Q: What does r2SCAN give for triclinic Li3Sr4Mg3Ga4Al6N15 (P1)?
A: The mass per unit volume is 4.20 g/cm^3 and the crystal binding energy relative to isolated atoms is 4.51 eV atom⁻¹.

Q: What does r2SCAN give for orthorhombic CsMg3CdSb3 (Pmm2)?
A: The mass per unit volume is 4.380 g/cm^3, the average nearest-neighbour interatomic distance is 3.009 Å, the lattice parameter along the a axis is 4.719 Å, the cell length b is 4.746 Å, the c-axis length is 11.57 Å and the mean first-shell distance at the Sb site is 2.915 Å.

Q: What does r2SCAN give for Bi2(SO4)3 (P21/c)?
A: The mass per unit volume is 4.58 g/cm^3.
Experiment gives Bi2(SO4)3 (phase not stated) a density of 5.08 g/cm³.

Task: estimate the r2SCAN result for rhombohedral BeAl2O4 (R-3).
Answer: mass per unit volume 2.94 g/cm^3, signed distance to the hull of all other phases (positive above) 47 meV per atom and crystal binding energy relative to isolated atoms 6.38 eV atom⁻¹
Experiment gives BeAl2O4 (chrysoberyl, Pnma) a density of 3.7 g/cm³ (from specific gravity).

Task: estimate the r²SCAN+rVV10 result for tetragonal Ag2CuTaSe4 (P-42m).
Answer: mass per unit volume 6.08 g/cm^3, signed distance to the hull of all other phases (positive above) 8 meV per atom and crystal binding energy relative to isolated atoms 4.18 eV atom⁻¹

Q: What does r2SCAN give for Cu3Ag (P-6m2)?
A: The mass per unit volume is 9.461 g/cm^3, the average nearest-neighbour interatomic distance is 2.552 Å, the lattice parameter along the a axis is 2.660 Å, the c-axis length is 8.548 Å and the Cu-site bond length averaged over the 12 nearest neighbours is 2.627 Å.

Q: What does r2SCAN give for amorphous Zr0.41Ti0.34Ni0.25 (remark: a learned potential made the glass)?
A: The mass density ρm is 6.349 g/cm^3, the mean coordination is 12.32, the avg. bond length is 2.936 Å and the formation energy per atom is -0.102 eV atom⁻¹.

Task: estimate the PBEsol result for rhombohedral NaCl (R3m).
Answer: mass per unit volume 1.656 g/cm^3, average nearest-neighbour interatomic distance 2.670 Å, lattice parameter along the a axis 4.422 Å, c-axis length 41.52 Å and Na-site bond length averaged over the 4 nearest neighbours 2.672 Å
When NaCl (halite, Fm-3m) is measured, the density is 2.17 g/cm³ (298 K).

Q: What does r2SCAN give for orthorhombic BaTa3Zn5 (Cmce)?
A: The mass per unit volume is 9.53 g/cm^3, the signed distance to the hull of all other phases (positive above) is 35 meV per atom, the crystal binding energy relative to isolated atoms is 3.84 eV atom⁻¹ and the total density of states (TDOS) at EF is 0.45 per eV per atom.

Q: What does r²SCAN+U give for rhombohedral Mg3Ni3MnO8 (R-3m)?
A: The mass per unit volume is 4.92 g/cm^3 and the signed distance to the hull of all other phases (positive above) is 7 meV per atom.

Q: What does r²SCAN+rVV10 give for tetragonal BaGeBi2 (I-42d)?
A: The mass per unit volume is 7.28 g/cm^3, the signed distance to the hull of all other phases (positive above) is 228 meV per atom, the crystal binding energy relative to isolated atoms is 3.23 eV atom⁻¹ and the total density of states (TDOS) at EF is 0.20 per eV per atom.

Task: estimate the r²SCAN+U result for orthorhombic VO2 (Pmma).
Answer: mass per unit volume 4.66 g/cm^3 and signed distance to the hull of all other phases (positive above) 8 meV per atom
Measurements on VO2 (P21/c) find a density of 4.654 g/cm³.

Task: estimate the r2SCAN result for tetragonal Au2CuSi (P4/mmm).
Answer: mass per unit volume 13.05 g/cm^3, average nearest-neighbour interatomic distance 2.733 Å, lattice parameter along the a axis 3.333 Å, c-axis length 5.561 Å and Au-site bond length averaged over the 13 nearest neighbours 2.881 Å

Q: What does r2SCAN give for cubic Sc6Ga2N (Fm-3m)?
A: The mass per unit volume is 4.140 g/cm^3, the average nearest-neighbour interatomic distance is 2.376 Å, the lattice parameter along the a axis is 8.789 Å and the N-site bond length averaged over the 6 nearest neighbours is 2.167 Å.

Q: What does r2SCAN give for trigonal TaGeSi (P3_212)?
A: The mass per unit volume is 10.26 g/cm^3, the signed distance to the hull of all other phases (positive above) is 84 meV per atom, the crystal binding energy relative to isolated atoms is 5.78 eV atom⁻¹ and the total density of states (TDOS) at EF is 0.40 per eV per atom.

Task: estimate the r²SCAN+rVV10 result for luzonite-type In3GaAs4 (P-43m).
Answer: mass per unit volume 5.56 g/cm^3, signed distance to the hull of all other phases (positive above) 15 meV per atom and crystal binding energy relative to isolated atoms 3.26 eV atom⁻¹